Computed values

We ran r2SCAN on tetragonal Rh5Sc2B2Sb (P4/mbm, tetragonal) and found that its Fermi-level DOS projected onto Sc 3d orbitals (per eV per Sc atom) is 0.27, its Fermi-level DOS projected onto Rh 4d orbitals (per eV per Rh atom) is 0.27, its Fermi-level DOS projected onto B 2p orbitals (per eV per B atom) is 0.11, its Fermi-level DOS projected onto Sb 5s orbitals (per eV per Sb atom) is 0.063 and its Fermi-level DOS projected onto Sb 5p orbitals (per eV per Sb atom) is 0.16.
When SrCuIn6 (P4/mmm) is calculated with r2SCAN, the resistivity × MFP, worst axis is 29.6 ×10⁻¹⁶ Ω m².